- intermetallic LaAg (Cmcm): r2SCAN meta-GGA E_above_hull 10 meV atom⁻¹, cohesive energy Ec 3.66 eV per atom, DOS(EF) 0.90 per eV per atom, γ_bare 4.26 mJ/(mol K²), density 7.13 g/cm3 [experiment: LaAg (CsCl type, Pm-3m): Sommerfeld coefficient 7.7 mJ/(mol K²)]
- uranium cobalt germanide (U₃Co₄Ge₇) (I4/mmm): r2SCAN meta-GGA E_above_hull 21 meV atom⁻¹, cohesive energy Ec 4.83 eV per atom, DOS(EF) 0.72 per eV per atom, γ_bare 23.9 mJ/(mol K²), density 10.32 g/cm3, formation enthalpy with spin-orbit coupling -0.377 eV per atom
- intermetallic MoNiPt₂ (Pmmm): r2SCAN meta-GGA E_above_hull 47 meV atom⁻¹, cohesive energy Ec 5.65 eV per atom, DOS(EF) 0.73 per eV per atom, γ_bare 6.84 mJ/(mol K²), density 16.07 g/cm3, formation enthalpy with spin-orbit coupling -0.238 eV per atom
- praseodymium iridium boride (PrIr₂B₂) (Fddd): r2SCAN meta-GGA (remark: 4f levels left out) E_above_hull 0.0 meV atom⁻¹, DOS(EF) 0.40 per eV per atom, γ_bare 4.70 mJ/(mol K²), density 11.99 g/cm3, formation enthalpy with spin-orbit coupling -0.808 eV per atom
- intermetallic TbGa₃ (Pm3̄m): r2SCAN meta-GGA E_above_hull 44 meV atom⁻¹, DOS(EF) 0.42 per eV per atom, γ_bare 3.96 mJ/(mol K²), density 7.99 g/cm3
- Cr2MnCo (P4mm): r2SCAN meta-GGA E_above_hull 93 meV atom⁻¹, cohesive energy Ec 3.73 eV per atom, DOS(EF) 0.38 per eV per atom, γ_bare 3.60 mJ/(mol K²), density 7.29 g/cm3
- ordered Hf₀.₂₅Zr₀.₇₅Al₂ (P3m1): r2SCAN meta-GGA E_above_hull 1 meV atom⁻¹, cohesive energy Ec 4.93 eV per atom, DOS(EF) 0.29 per eV per atom, γ_bare 2.07 mJ/(mol K²), density 5.30 g/cm3, formation enthalpy with spin-orbit coupling -0.583 eV per atom
- barium uranium nickel arsenide (BaUNi₂As₂) (P3̄m1): r2SCAN meta-GGA E_above_hull 0.0 meV atom⁻¹, cohesive energy Ec 4.64 eV per atom, DOS(EF) 0.50 per eV per atom, γ_bare 7.08 mJ/(mol K²), density 8.50 g/cm3, formation enthalpy with spin-orbit coupling -0.891 eV per atom
- yttrium tin bismuth telluride (Y₈SnBi₃Te₄) (R3̄m): r2SCAN+rVV10 E_above_hull 7 meV atom⁻¹, cohesive energy Ec 4.85 eV per atom, DOS(EF) 0.36 per eV per atom, γ_bare 13.6 mJ/(mol K²), density 6.80 g/cm3, formation enthalpy with spin-orbit coupling -1.348 eV per atom
- calcium manganese rhodium germanide (CaMnRhGe₂) (I4̄m2): r2SCAN meta-GGA E_above_hull 32 meV atom⁻¹, cohesive energy Ec 4.36 eV per atom, DOS(EF) 0.45 per eV per atom, γ_bare 5.30 mJ/(mol K²), density 6.34 g/cm3
- intermetallic Sc₄Ir₃Pt (P4/mmm): r2SCAN meta-GGA E_above_hull 9 meV atom⁻¹, cohesive energy Ec 6.56 eV per atom, DOS(EF) 0.31 per eV per atom, γ_bare 5.92 mJ/(mol K²), density 11.72 g/cm3, formation enthalpy with spin-orbit coupling -1.140 eV per atom
- scandium indium boride (Sc₆In₂B) (Fm3̄m): r2SCAN meta-GGA E_above_hull 0.0 meV atom⁻¹, cohesive energy Ec 4.40 eV per atom, DOS(EF) 0.74 per eV per atom, γ_bare 15.66 mJ/(mol K²), density 4.35 g/cm3